Calculated properties

DFT-r2SCAN run on La2RhCuAs2O2 (#115) finished: O 2p partial density of states at the Fermi level per eV per O atom = 0.038
DFT-r2SCAN run on NbPt8Zn2 (C2/m) finished: Nb 4d partial density of states at the Fermi level per eV per Nb atom = 0.91, Pt 5d partial density of states at the Fermi level per eV per Pt atom = 0.74, Zn 3d partial density of states at the Fermi level per eV per Zn atom = 0.015
DFT-r2SCAN run on Sr2AlGe (#38) finished: Sr 4d partial density of states at the Fermi level per eV per Sr atom = 0.34, Al 3p partial density of states at the Fermi level per eV per Al atom = 0.49, Ge 4s partial density of states at the Fermi level per eV per Ge atom = 0.001, Ge 4p partial density of states at the Fermi level per eV per Ge atom = 0.18
DFT-r2SCAN run on SrMg5Zn3 (#63) finished: Sr 4d partial density of states at the Fermi level per eV per Sr atom = 0.75, Zn 3d partial density of states at the Fermi level per eV per Zn atom = 0.003
DFT-r2SCAN run on Lu2Ni2Al (#71) finished: Lu 5d partial density of states at the Fermi level per eV per Lu atom = 0.48, Lu 4f partial density of states at the Fermi level per eV per Lu atom = 0.003, Ni 3d partial density of states at the Fermi level per eV per Ni atom = 0.41, Al 3p partial density of states at the Fermi level per eV per Al atom = 0.56
DFT-r2SCAN run on Y8C3NS4 (#166) finished: Y 4d partial density of states at the Fermi level per eV per Y atom = 0.23, C 2p partial density of states at the Fermi level per eV per C atom = 0.052, N 2p partial density of states at the Fermi level per eV per N atom = 0.024, S 3p partial density of states at the Fermi level per eV per S atom = 0.030
DFT-r2SCAN run on ZrMnNi (#74) finished: Zr 4d partial density of states at the Fermi level per eV per Zr atom = 0.99, Mn 3d partial density of states at the Fermi level per eV per Mn atom = 0.33, Ni 3d partial density of states at the Fermi level per eV per Ni atom = 0.45
DFT-r2SCAN run on FePt3O8 (#186) finished: Fe 3d partial density of states at the Fermi level per eV per Fe atom = 0.17, Pt 5d partial density of states at the Fermi level per eV per Pt atom = 0.22, O 2p partial density of states at the Fermi level per eV per O atom = 0.16
DFT-r2SCAN run on Ca3Sn2N2 (#139) finished: Ca 3d partial density of states at the Fermi level per eV per Ca atom = 0.20, Sn 5s partial density of states at the Fermi level per eV per Sn atom = 0.033, Sn 5p partial density of states at the Fermi level per eV per Sn atom = 0.35, N 2p partial density of states at the Fermi level per eV per N atom = 0.23
DFT-r2SCAN run on Mg13Mn (C2/m) finished: Mn 3d partial density of states at the Fermi level per eV per Mn atom = 0.90
DFT-r2SCAN run on ZrAu2Zn3 (P6/mmm) finished: Zr 4d partial density of states at the Fermi level per eV per Zr atom = 0.96, Au 5d partial density of states at the Fermi level per eV per Au atom = 0.078, Zn 3d partial density of states at the Fermi level per eV per Zn atom = 0.006
DFT-r2SCAN run on Cr2Al3 (P4132) finished: Cr 3d partial density of states at the Fermi level per eV per Cr atom = 0.47, Al 3p partial density of states at the Fermi level per eV per Al atom = 0.14
DFT-r2SCAN run on MgCrIn5 (#123) finished: Cr 3d partial density of states at the Fermi level per eV per Cr atom = 0.47, In 5s partial density of states at the Fermi level per eV per In atom = 0.13, In 5p partial density of states at the Fermi level per eV per In atom = 0.28
DFT-r2SCAN run on Sc3Ru (#63) finished: Sc 3d partial density of states at the Fermi level per eV per Sc atom = 0.82, Ru 4d partial density of states at the Fermi level per eV per Ru atom = 0.30
DFT-r2SCAN run on NiFeCr4S8 (#216) finished: Ni 3d partial density of states at the Fermi level per eV per Ni atom = 0.36, Fe 3d partial density of states at the Fermi level per eV per Fe atom = 0.21, Cr 3d partial density of states at the Fermi level per eV per Cr atom = 0.043, S 3p partial density of states at the Fermi level per eV per S atom = 0.021
DFT-r2SCAN run on Ti3NbIn2 (P-3m1) finished: Ti 3d partial density of states at the Fermi level per eV per Ti atom = 1.06, Nb 4d partial density of states at the Fermi level per eV per Nb atom = 0.55, In 5s partial density of states at the Fermi level per eV per In atom = 0.006, In 5p partial density of states at the Fermi level per eV per In atom = 0.12
DFT-r2SCAN run on MnNi4Cu3 (#13) finished: Mn 3d partial density of states at the Fermi level per eV per Mn atom = 0.27, Ni 3d partial density of states at the Fermi level per eV per Ni atom = 1.13, Cu 3d partial density of states at the Fermi level per eV per Cu atom = 0.15
DFT-r2SCAN run on Pr9Ga4 (#87) finished: Pr 5d partial density of states at the Fermi level per eV per Pr atom = 0.92, Ga 4s partial density of states at the Fermi level per eV per Ga atom = 0.022, Ga 4p partial density of states at the Fermi level per eV per Ga atom = 0.30
DFT-r2SCAN run on In6Sn5 (C2/m) finished: In 5s partial density of states at the Fermi level per eV per In atom = 0.10, In 5p partial density of states at the Fermi level per eV per In atom = 0.28, Sn 5s partial density of states at the Fermi level per eV per Sn atom = 0.068, Sn 5p partial density of states at the Fermi level per eV per Sn atom = 0.44
DFT-r2SCAN run on Ta2Nb3Ru (#65) finished: Ta 5d partial density of states at the Fermi level per eV per Ta atom = 0.60, Nb 4d partial density of states at the Fermi level per eV per Nb atom = 0.54, Ru 4d partial density of states at the Fermi level per eV per Ru atom = 0.35
DFT-r2SCAN run on InCrSe2 (R3m) finished: In 5s partial density of states at the Fermi level per eV per In atom = 0.040, In 5p partial density of states at the Fermi level per eV per In atom = 0.18, Cr 3d partial density of states at the Fermi level per eV per Cr atom = 0.15, Se 4p partial density of states at the Fermi level per eV per Se atom = 0.090
DFT-r2SCAN run on Ni5Rh5Ir2 (#12) finished: Ni 3d partial density of states at the Fermi level per eV per Ni atom = 1.20, Rh 4d partial density of states at the Fermi level per eV per Rh atom = 1.27, Ir 5d partial density of states at the Fermi level per eV per Ir atom = 1.32
DFT-r2SCAN run on NdMnGe (P4/nmm) finished: Nd 5d partial density of states at the Fermi level per eV per Nd atom = 0.11, Mn 3d partial density of states at the Fermi level per eV per Mn atom = 0.085, Ge 4s partial density of states at the Fermi level per eV per Ge atom = 0.001, Ge 4p partial density of states at the Fermi level per eV per Ge atom = 0.022
DFT-r2SCAN run on CaLaAgSn (#216) finished: Ca 3d partial density of states at the Fermi level per eV per Ca atom = 0.22, La 5d partial density of states at the Fermi level per eV per La atom = 0.61, La 4f partial density of states at the Fermi level per eV per La atom = 0.10, Ag 4d partial density of states at the Fermi level per eV per Ag atom = 0.017, Sn 5s partial density of states at the Fermi level per eV per Sn atom = 0.021, Sn 5p partial density of states at the Fermi level per eV per Sn atom = 0.13